{"formula": "Al₃ScN₄", "sg": "Pm3̄m", "xc": "r²SCAN+rVV10", "volume of the unit cell [Å³]": 73.32, "number of formula units Z": 1}
{"formula": "Ge₅Si₃", "sg": "R3m", "xc": "DFT-LDA", "volume of the unit cell (hexagonal axes) [Å³]": 1019, "number of formula units Z": 6}
{"formula": "AlMnY", "sg": "Imma", "xc": "r²SCAN+rVV10", "unit cell volume [Å³]": 239.3, "number of formula units Z": 4, "volume per atom [Å³]": 19.94}
{"formula": "B2 CuPd", "xc": "DFT (PBE)", "volume of the conventional unit cell (2 atoms) [Å³]": 27.35}
{"formula": "W₅Ta₄", "sg": "I4/mmm", "xc": "DFT (PBEsol)", "cell volume V [Å³]": 295.7, "number of atoms in the cell": 18}
{"formula": "LiLa2MoO6", "sg": "P21/c", "xc": "r²SCAN+U", "cell volume V [Å³]": 252.4, "number of formula units Z": 2}
{"formula": "Cu₃LaGe₂", "sg": "P6₃/mmc", "xc": "MACE-MPA-0 (machine-learned potential)", "cell volume V (12 atoms) [Å³]": 211.7}
{"formula": "GaScN₂", "sg": "P3m1", "xc": "optB88-vdW", "cell volume V [Å³]": 52.78, "number of formula units Z": 1}
{"formula": "BeO", "sg": "P4₂/mnm", "xc": "r²SCAN+rVV10", "unit cell volume [Å³]": 56.89, "number of formula units Z": 4}
{"formula": "Cd₂Ni₄Eu", "sg": "I4/mcm", "xc": "PBE+U", "unit-cell volume (28 atoms) [Å³]": 491.1, "volume per atom [Å³]": 17.54}
{"formula": "ReFeF₇", "sg": "P1", "xc": "r²SCAN+U", "cell volume V [Å³]": 131.7, "number of atoms in the cell": 9}
{"formula": "CsO", "sg": "Cmce", "xc": "hybrid DFT (HSE06)", "unit cell volume (16 atoms) [Å³]": 424.3}